Simulation summary

## MgMoO (#123)
r2SCAN results
remark: the magnetic order is undecided
magnetic moment: 0.15 μB per formula unit

## chalcopyrite copper gallium ditelluride (#122)
HSE06 results
total spin moment per formula unit: 0.00 μB

## FeIn2Se3S (P63/mmc)
r2SCAN+rVV10 results
total spin moment: 0.00 μB per formula unit

## La2CuTiO6 (#29)
HSE06 results
magnetic moment: 0.00 μB/formula unit

## SmMg2H7 (#92)
HSE06+D3 results
remark: 4f moments left out
total spin moment: 0.00 μB per formula unit

## TmPd2Si2 (#139)
HSE06 results
remark: other calculations of this phase find no net moment
magnetic moment: 1.23 μB per formula unit

## Fe5Ni2 (I4/mmm)
r2SCAN results
net moment: 15.10 μB per formula unit

## KCd2AlO4 (#121)
r2SCAN results
magnetic moment: 0.00 μB/formula unit